r²SCAN run on Gd2O2Se (I4/mmm) finished: theoretical density = 7.76 g/cm3, ΔE vs. competing phases = 35 meV per atom, cohesive energy Ec = 6.55 eV atom⁻¹
r2SCAN+rVV10 run on LiCaAs (Pnma) finished: theoretical density = 3.34 g/cm3, ΔE vs. competing phases = -85 meV per atom
r²SCAN run on K3AgSnS4 (P21) finished: theoretical density = 2.97 g/cm3, cohesive energy Ec = 3.24 eV atom⁻¹
r²SCAN run on LaCoSi2 (Cmcm) finished: theoretical density = 5.88 g/cm3, ΔE vs. competing phases = 26 meV per atom, cohesive energy Ec = 5.18 eV atom⁻¹, N(EF) = 0.49 per eV per atom